{"formula": "In3Al2AsN2P2", "sg": "Cm, #8", "xc": "PET-OMAD-S (machine-learned potential)", "shear modulus (Hill average) [GPa]": 40.63, "Young's modulus (Hill average) [GPa]": 106.1, "highest zone-centre vibration of the computed cell [cm⁻¹]": 681.5, "energy of mixing from In3Al2N3P2 and In3Al2As3P2 in the Cm structure [meV/atom]": 58.23, "Poisson's ratio (Hill average)": 0.305, "Vickers hardness (empirical estimate) [GPa]": 6.136}
{"formula": "MnAg3Au12", "sg": "P4/mmm, #123", "xc": "DFT (r2SCAN)", "nearest neighbours (Au–Au) [Å]": 2.87, "nearest neighbours (Mn–Au) [Å]": 2.87, "nearest neighbours (Ag–Au) [Å]": 2.91}
{"formula": "CoNi3Ag2", "sg": "P3m1, #156", "xc": "MACE-MPA-0 (machine-learned potential)", "volume [Å³/atom]": 13.4}
{"formula": "V5C2", "sg": "C2/c", "xc": "DFT (r2SCAN)", "mean Bader charge (V) [e]": 0.76, "mean Bader charge (C) [e]": -1.90}
{"formula": "Te2Se", "sg": "R3m, #160", "case": "2D sheet, 2 monolayers", "xc": "rVV10", "remark": "doubtful", "surface ionization energy [eV]": 5.89}
{"formula": "monolayer MoSe2 on Hf(0001)", "xc": "r²SCAN+rVV10 with HSE06 band edges", "remark": "this method failed a lab check: a barrier's change between two contacts, against spectra", "electron barrier [eV]": 0.753, "hole barrier [eV]": 1.052}
{"formula": "NaGdSe2", "sg": "R-3m, #166", "xc": "hybrid DFT (HSE06)", "magnetic moment [μB/atom]": 1.75}
{"formula": "Ag (100) [Fm-3m] contact to MgSe (100) [Fm-3m]", "xc": "r²SCAN+rVV10 with HSE06 band edges", "remark": "this method failed a lab check: a barrier's change between two metals on one substrate", "electron barrier [eV]": 0.714, "hole barrier [eV]": 1.82}
{"formula": "BaVSe2H", "sg": "P4/mmm, #123", "xc": "N12", "remark": "not the ground state", "magnetic moment [μB/atom]": 0.00}
{"formula": "Au4Sn3Bi", "sg": "Cmmm, #65", "xc": "DFT (r2SCAN)", "states at the Fermi level [per eV per atom]": 0.44}
{"formula": "Ba2MgSeO6", "sg": "Fm-3m, #225", "case": "neutral H in an interstitial position (H_{i}), 40 atoms/cell", "xc": "DFT (PBEsol)", "remark": "doubtful", "net spin moment of the cell [μB]": 0.481, "largest spin moment on one atom [μB]": 0.072}
{"formula": "Sc3As2Se", "sg": "Immm, #71", "xc": "DFT (r2SCAN)", "remark": "metallic, and in good metals electrons carry most of the heat", "electronic thermal conductivity by Wiedemann Franz at 300 K [W/(m K)]": 44, "bulk over shear modulus": 1.45, "longitudinal sound speed [km/s]": 5.94, "transverse sound speed [km/s]": 3.57, "mean sound speed [km/s]": 3.94, "Debye temperature [K]": 429, "minimum lattice thermal conductivity [W/(m K)]": 0.97}
{"formula": "LiCl·H2O", "sg": "Cmcm, #63", "case": "H monovacancy (VH)", "xc": "r²SCAN with HSE06 band edges", "zero phonon line (electron capture at charge 0) [eV]": 5.14, "relaxation energy (electron capture at charge 0) [eV]": 2.23, "mean phonon energy (electron capture at charge 0) [meV]": 60, "classical barrier to nonradiative capture (electron capture at charge 0) [eV]": 0.95, "emission peak if radiative (electron capture at charge 0) [eV]": 2.91, "emission width at 300 K (electron capture at charge 0) [eV]": 0.95}
{"formula": "TiSOCl6", "sg": "P-1", "xc": "r²SCAN+D3(BJ)", "remark": "doubtful", "electron effective mass [m_e]": 3.15}
{"formula": "VPt3 contact on GaAs (001)", "xc": "r²SCAN with HSE06 band edges", "remark": "this method failed its lab check", "electron barrier [eV]": 0.68, "hole barrier [eV]": 0.55}
{"formula": "SrZrAs2", "sg": "R3m", "xc": "r²SCAN+rVV10", "permittivity at 633 nm (ε1)": 1.4, "permittivity at 633 nm (ε2)": 8.1}
{"formula": "Be6SiO8", "sg": "P-42m, #111", "case": "temperature: 300", "xc": "hybrid DFT (HSE06)", "lattice thermal conductivity along c at 300 K by the Boltzmann equation in HSE06 [W/(m K)]": 108.79}
{"formula": "MgScSe2", "sg": "R-3m, #166", "xc": "DFT (r2SCAN)", "wavelength (dip in reflectance) [nm]": 630, "reflectance (dip in reflectance) [%]": 10}
{"formula": "ordered Mn2Ga0.5Al2.5", "sg": "P4/mmm, #123", "xc": "DFT (r2SCAN)", "bulk modulus [GPa]": 108}
{"formula": "RhBi2", "sg": "Pnnm, #58", "xc": "r²SCAN+rVV10", "calculated band gap [eV]": 0.00, "experiment": "RhBi2 (phase not stated): band gap = 0 eV (a metal, no gap)"}
{"formula": "Mg2NiTa2O8", "sg": "C2/c, #15", "xc": "r²SCAN+U and HSE06", "static dielectric constant": 13.4}
{"formula": "Ti2NbHgB4", "sg": "P-6m2, #187", "case": "spin-orbit: if heavy", "xc": "the Boltzmann equation for a metal (r²SCAN, scaled by Ziman's formula, with PBEsol's spin-orbit correction)", "phonon-limited resistivity at 77 K by Ziman's formula in r2SCAN, with any correction for spin-orbit coupling [μΩ cm]": 1.99}
{"formula": "Ga3AlN2P2", "sg": "Cmm2", "xc": "DFT (PBEsol)", "shear modulus (Hill average) [GPa]": 64.74, "Young's modulus (Hill average) [GPa]": 164.5, "Poisson's ratio (Hill average)": 0.271, "Vickers hardness (empirical estimate) [GPa]": 9.776, "longitudinal speed of sound in a polycrystal [km/s]": 6.807, "transverse speed of sound in a polycrystal [km/s]": 3.817}
{"formula": "YZnAsO", "sg": "R-3m, #166", "case": "T/K = 600", "xc": "DFT (r2SCAN)", "lattice thermal conductivity within one 100 nm grain (a) [W/(m K)]": 2.3, "lattice thermal conductivity within one 100 nm grain (b) [W/(m K)]": 2.3, "lattice thermal conductivity within one 100 nm grain (c) [W/(m K)]": 1.4}